monoclinic hafnium oxide, pair made of Hf-site Si and Hf-site Si (Si_Hf–Si_Hf) by HSE (remark: some electrons of Si_Hf–Si_Hf(-4) may be the host's own; Si_Hf–Si_Hf(-4) may not be converged) → μ_spin(q = -4) 0 Bohr magnetons